Simulation summary

With r2SCAN meta-GGA, we obtain for Al3As2Sb (I-4m2) a conventional cell volume (12 atoms) of 299.4 Å³.
Calculations on Bi2RuFeO6 (R3) with GGA-PBEsol yield a conventional cell volume (hexagonal axes) of 363.3 Å³ and a number of formula units Z of 3.
Calculations on La2N5W2 (P4/mmm, tetragonal) with r2SCAN meta-GGA yield a conventional cell volume of 122.4 Å³, a number of atoms in the cell of 9 and a volume per atom of 13.60 Å³.
With optB88-vdW, we obtain for wurtzite mercuric telluride a conventional cell volume (Z = 2) of 150.6 Å³.
Calculations on MnPt (Pm-3m, cubic) with HSE06 hybrid DFT (remark: not the ground state) yield a conventional cell volume of 30.76 Å³ and a number of formula units Z of 1.
Calculations on Cd5SSeTe3 (Cm, monoclinic) with HISS yield a conventional cell volume of 625.7 Å³ and a number of formula units Z of 2.
With r2SCAN meta-GGA, we obtain for Ca5N2SSe (Cm, monoclinic) a conventional cell volume of 382.7 Å³, a number of formula units Z of 2 and a volume per atom of 21.26 Å³.
With r2SCAN+U, we obtain for Cu3Fe2MgO8 (C2/m, monoclinic) a conventional cell volume of 288.4 Å³, a number of atoms in the cell of 28 and a volume per atom of 10.30 Å³.
Calculations on Ca2PdN2 (Immm) with HSEsol yield a conventional cell volume of 132.7 Å³ and a number of formula units Z of 2.
Calculations on Ge2SSe (R-3m, rhombohedral) with r2SCAN meta-GGA yield a conventional cell volume (hexagonal axes) of 250.4 Å³, a number of atoms in the cell of 12 and a volume per atom of 20.86 Å³.
With r2SCAN+U, we obtain for LiCrSi2O6 (P21/c) a conventional cell volume (40 atoms) of 404.4 Å³.
Calculations on bismuth monobromide (Cmcm, orthorhombic) with r2SCAN+rVV10 yield a conventional cell volume of 282.2 Å³ and a number of atoms in the cell of 8.
With r2SCAN+U, we obtain for FeNaO6Tl2 (P21/c, monoclinic) a conventional cell volume of 238.6 Å³ and a number of formula units Z of 2.
With r2SCAN meta-GGA, we obtain for CaCdZn3Se5 (Imm2) a conventional cell volume (20 atoms) of 521.9 Å³.
With GGA-PBEsol, we obtain for Sr2PtAl (R3m) a conventional cell volume (hexagonal axes, Z = 3) of 395.2 Å³.
Calculations on AlGa3In2P6 (P3m1, trigonal) with PET-MAD-S 1.6 (machine-learned potential) yield a conventional cell volume of 264.8 Å³ and a number of formula units Z of 1.